| Compound | Symmetry | System | Theory | Density of states within about 0.4 eV of the Fermi level [states/eV per atom] |
|---|---|---|---|---|
| cubic AgAuTiMg | F-43m, #216 | Ni at the Ag position (Ni(Ag)), 1/8 substitution | HSE12 | 0.446 |